C₁₁H₉NO₄ [P-1] | r2SCAN+rVV10 | theoretical least direct gap 2.34 eV